Computed values

CeYN2 (space group R-3m) was studied in DFT-r2SCAN, where its E_hull equals 14 meV/atom, its E_coh equals 6.23 eV/atom, its density of states at the Fermi level equals 0.52 per eV per atom, its γ_band equals 4.88 mJ/(mol K²) and its theoretical density equals 6.87 g/cc.

Within DFT-r2SCAN, Mg3Pt2Hg (space group P4/mmm) is found to have an E_hull of 4 meV/atom, an E_coh of 3.51 eV/atom, a density of states at the Fermi level of 0.26 per eV per atom, a γ_band of 3.72 mJ/(mol K²), a theoretical density of 10.73 g/cc and an E_form (SOC) of -0.674 eV/atom.